DFT results

[PBE+U] LiPd₂CrO₄ [Pmmn] (remark: another spin order may be lower): net moment = 3.00 μB/formula unit
[HLE17] FeTaF₆ [Fm3̄m] (remark: another spin order may be lower): net moment = 3.00 μB/formula unit
[r2SCAN meta-GGA] OsIr₃Al₄ [Im3̄m]: net moment = 0.00 μB/formula unit
[r2SCAN meta-GGA] AlTi3SiN6 [P21/m]: net moment = 0.00 μB/formula unit
[r2SCAN+rVV10] LaMg₃InAs₄ [P2/m]: net moment = 0.00 μB/formula unit
[WC] Nb₃MoO₈ [Cmmm] (remark: another spin order may be lower): net moment = 2.23 μB/formula unit
[r2SCAN+rVV10] K3LaSb2 [Ibam]: net moment = 0.00 μB/formula unit
[HSE06 hybrid DFT] CaMn₂SnO₆ [R3]: net moment = 0.00 μB/formula unit
[r2SCAN meta-GGA] TiNb₄Mo₃ [P4/mmm]: net moment = 0.00 μB/formula unit
[r2SCAN+rVV10] NiTaNbSe₆ [R3m] (remark: the magnetic order is undecided): net moment = 0.59 μB/formula unit
[rev-vdW-DF2] Rb6PdGe2S8 [C2/m]: net moment = 0.00 μB/formula unit
[HSE06+D3] Nd₂NI₃ [C2/m] (remark: 4f moments left out): net moment = 0.00 μB/formula unit